Computed values

monoclinic La$_{3}$InHf$_{5}$Se$_{3}$S$_{10}$ in C2/m; r²SCAN; unit-cell volume (Z = 4) 2139 Å³
cubic Rb$_{2}$Se; WC; unit-cell volume (12 atoms) 509.8 Å³
rhombohedral NH$_{3}$F in R$\bar{3}$m; r2SCAN+rVV10; unit cell volume (hexagonal axes) 235.8 Å³; number of formula units Z 6
triclinic CrCu$_{4}$ in P$\bar{1}$; PET-OMat-S (machine-learned potential) (remark: not the ground state); volume of the unit cell (5 atoms) 61.47 Å³; volume per atom 12.29 Å³
TaNi15Si24 in P3m1; r²SCAN; unit cell volume (Z = 1) 528.8 Å³
Zr2CuSi2 in C2/m; r2SCAN+rVV10; volume of the conventional unit cell 324.6 Å³; number of atoms in the cell 20
orthorhombic SrInAlTeSe$_{3}$ in Aem2; PET-OMAD-S (machine-learned potential); conventional cell volume 819.8 Å³; number of atoms in the cell 28
Pd6Ag5Zn in Cmmm; r²SCAN; volume of the conventional unit cell (24 atoms) 377.5 Å³
orthorhombic HfMoGe in Pnma; GGA-PBEsol; volume of the conventional unit cell (12 atoms) 201.0 Å³
orthorhombic Sr$_{3}$Zn$_{3}$Al$_{2}$ in Cmcm; r²SCAN; volume of the unit cell (32 atoms) 831.7 Å³; volume per atom 25.99 Å³
cubic TiPdNiSn in F$\bar{4}$3m; r2SCAN+rVV10; unit-cell volume (16 atoms) 242.9 Å³
cubic Cu$_{2}$S in Pn$\bar{3}$m; r²SCAN; cell volume 118.4 Å³; number of atoms in the cell 6
monoclinic Sr$_{3}$MoS$_{6}$ in C2/m; HSE; cell volume V 509.9 Å³; number of formula units Z 2
monoclinic C$_{4}$H$_{9}$As$_{7}$ in P2$_{1}$/m; HSE06+D3(BJ); unit cell volume (Z = 2) 580.3 Å³; volume per atom 14.51 Å³
tetragonal Ag$_{2}$CuAsSe$_{4}$ in I$\bar{4}$; r²SCAN; conventional cell volume 389.1 Å³; number of atoms in the cell 16
orthorhombic AlOBr in Pca2$_{1}$; r2SCAN+D4; conventional cell volume (12 atoms) 241.3 Å³